Compound & Symmetry & Functional & Remark & Result \\
\hline
Ti3VS3Se5 & P3m1 & rev-vdW-DF2 & another spin order may be lower & total magnetic moment 0.71 μB/formula unit \\
Cd2AsI & I-42d & r2SCAN+rVV10 & - & total spin moment 0.00 μB/formula unit \\
ScZrNi2Pb2 & P-4m2 & DFT (r2SCAN) & - & magnetic moment per formula unit 0.00 μB \\
orthorhombic LiZn$_{3}$Ga & Cmcm, #63 & DFT (r2SCAN) & - & magnetic moment 0.00 μB per formula unit \\
hexagonal Zr$_{2}$Nb$_{2}$Al$_{3}$ & P6/mmm, #191 & DFT (r2SCAN) & - & total spin moment 0.00 μB per formula unit \\
triclinic PtCOCl$_{2}$ & P$\bar{1}$, #2 & r2SCAN+rVV10 & - & net magnetic moment 0.00 μB per formula unit \\
columbite nickel(II) niobate & - & rVV10 & in its own antiferromagnetic order & magnetic moment 0.00 μB/formula unit \\
NaVP2S6 & Fdd2 & DFT (r2SCAN) & - & net magnetic moment 2.0 μB/formula unit \\
Nb2Fe & Cmmm & DFT (r2SCAN) & - & magnetic moment 1.15 μB/formula unit \\
tetragonal Fe$_{7}$PtN$_{2}$ & P4/mmm, #123 & DFT (r2SCAN) & - & magnetic moment per formula unit 19.63 μB \\
orthorhombic Cs$_{2}$VSe$_{3}$ & Cmcm, #63 & r2SCAN+rVV10 & - & net moment per formula unit 1.00 μB \\
trigonal Ni$_{3}$Be$_{2}$Si$_{4}$ & P$\bar{3}$m1, #164 & DFT (r2SCAN) & - & total magnetic moment per formula unit 0.00 μB \\
CsMnO2 & P41212 & r2SCAN+U & - & total spin moment 4.0 μB per formula unit \\
hexagonal Cs$_{2}$AgFe$_{2}$O$_{3}$ & P6$_{3}$/m, #176 & DFT (r2SCAN) & - & total spin moment 0.00 μB per formula unit \\
hexagonal Sc$_{6}$VTe$_{2}$ & P$\bar{6}$2m, #189 & DFT (r2SCAN) & - & total moment μ$_{tot}$ 0.00 μB per formula unit \\
orthorhombic RbCu$_{2}$TaTe$_{4}$ & Ama2, #40 & r2SCAN+rVV10 & - & net moment per formula unit 0.00 μB \\
monoclinic FeScRuO$_{5}$ & C2/m, #12 & r2SCAN+U & - & total magnetic moment 0.00 μB/formula unit \\
cubic PrVO$_{3}$ & Pm$\bar{3}$m, #221 & v2-sregTM & another spin order may be lower & total moment μ$_{tot}$ 3.96 μB per formula unit \\
monoclinic copper(I) orthovanadate & Cm, #8 & DFT (r2SCAN) & - & net magnetic moment 0.00 μB/formula unit \\
tetragonal HgCdSe$_{2}$ & P$\bar{4}$m2, #115 & HSE06+D3 & - & net magnetic moment per f.u. 0.00 Bohr magnetons \\
AgZnF$_{3}$ fluoroperovskite & - & DFT (PBE) & - & magnetic moment 0.00 μB/formula unit \\
MnCo4MgAl2 & Pmmm & DFT (PBEsol) & another spin order may be lower & magnetic moment per formula unit 3.49 μB \\
monoclinic Ca$_{6}$Pt$_{2}$N & P2$_{1}$/c, #14 & DFT (r2SCAN) & - & total spin moment 0.00 μB per formula unit \\
rhombohedral NaAsS$_{2}$ & R$\bar{3}$, #148 & hybrid DFT (HSE06) & - & net magnetic moment 0.00 μB/formula unit \\